InNbTi2 (P4/mmm)
functional: DFT (r2SCAN)
states at the Fermi level per eV per atom of its element (Ti 3d): 1.04
states at the Fermi level per eV per atom of its element (Nb 4d): 0.70
states at the Fermi level per eV per atom of its element (In 5s): 0.015
states at the Fermi level per eV per atom of its element (In 5p): 0.39

RuRh2O6 (P4_2/mnm)
functional: DFT (r2SCAN)
states at the Fermi level per eV per atom of its element (Rh 4d): 0.60
states at the Fermi level per eV per atom of its element (Ru 4d): 0.53
states at the Fermi level per eV per atom of its element (O 2p): 0.23

BaPtCuIn5 (Imm2)
functional: DFT (r2SCAN)
states at the Fermi level per eV per atom of its element (Ba 5d): 0.35
states at the Fermi level per eV per atom of its element (Pt 5d): 0.23
states at the Fermi level per eV per atom of its element (Cu 3d): 0.090
states at the Fermi level per eV per atom of its element (In 5s): 0.074
states at the Fermi level per eV per atom of its element (In 5p): 0.28

In3AuCa (P2_1/m)
functional: DFT (r2SCAN)
states at the Fermi level per eV per atom of its element (Ca 3d): 0.28
states at the Fermi level per eV per atom of its element (Au 5d): 0.063
states at the Fermi level per eV per atom of its element (In 5s): 0.088
states at the Fermi level per eV per atom of its element (In 5p): 0.30

Co3InN (Pm-3m)
functional: DFT (r2SCAN)
states at the Fermi level per eV per atom of its element (Co 3d): 0.47
states at the Fermi level per eV per atom of its element (In 5s): 0.037
states at the Fermi level per eV per atom of its element (In 5p): 0.034
states at the Fermi level per eV per atom of its element (N 2p): 0.053

Sn2NbTi5 (P-4m2)
functional: DFT (r2SCAN)
states at the Fermi level per eV per atom of its element (Ti 3d): 1.09
states at the Fermi level per eV per atom of its element (Nb 4d): 0.84
states at the Fermi level per eV per atom of its element (Sn 5s): 0.014
states at the Fermi level per eV per atom of its element (Sn 5p): 0.21

Sn2CoSr (Cmcm)
functional: DFT (r2SCAN)
states at the Fermi level per eV per atom of its element (Sr 4d): 0.24
states at the Fermi level per eV per atom of its element (Co 3d): 0.94
states at the Fermi level per eV per atom of its element (Sn 5s): 0.031
states at the Fermi level per eV per atom of its element (Sn 5p): 0.26

Pt3Y5 (P6_3/mcm)
functional: DFT (r2SCAN)
states at the Fermi level per eV per atom of its element (Y 4d): 1.06
states at the Fermi level per eV per atom of its element (Pt 5d): 0.14